First-principles data

Cr₅Ir₆Al (Immm) / r2SCAN meta-GGA / states at the Fermi level: 0.70 per eV per atom